{"compound": "Pb₂OClF", "space_group": "No. 67", "system": "T/K = 300", "method": "r²SCAN", "lattice thermal conductivity (a) [W/(m K)]": 2.2, "lattice thermal conductivity (b) [W/(m K)]": 0.85, "lattice thermal conductivity (c) [W/(m K)]": 1.4}
{"compound": "VRh", "space_group": "Cmmm", "system": "+1.5% biaxial strain in the (100) plane", "method": "MS2", "density of states within about 0.2 eV of the Fermi level [states/eV per atom]": 0.508, "mean Fermi velocity [10⁵ m/s]": 3.232}
{"compound": "amorphous IZO (Zn:In = 59:41)", "method": "r²SCAN+rVV10", "remark": "a learned potential made the glass; this method failed its lab check; its conductivities tend to be low", "Allen-Feldman thermal conductivity (600 K) [W/(m K)]": 0.856}
{"compound": "Cd₄ZnBeTe₆", "space_group": "No. 8", "method": "PET-MAD-S 1.6 (machine-learned potential)", "energy of formation [eV/atom]": -0.6}
{"compound": "Fe₄CeAs₁₂", "space_group": "No. 204", "method": "r²SCAN", "site moments (Ce) [μB]": 0.69, "site moments (Fe) [μB]": -0.24}
{"compound": "YSc4S4", "space_group": "C2/m", "method": "r²SCAN", "unscreened plasma energy of free electrons [eV]": 3.04, "least unscreened plasma energy over polarisations [eV]": 2.60, "lowest plasmon [eV]": 18.35, "plasmonic quality −ε1/ε2 at 633 nm": 0.97, "sunlight absorbed by an opaque piece [%]": 37, "daylight through a 10 nm film [%]": 45}
{"compound": "FeNpI6", "space_group": "P-31m", "method": "r²SCAN+U+rVV10", "calculated least direct gap [eV]": 1.06}
{"compound": "SnS₂/SnSe vdW heterojunction", "method": "r²SCAN+rVV10 with HSE06 band edges", "remark": "unreliable, as it has next to no gap", "electron barrier from the lower sheet into the upper [eV]": -1.079}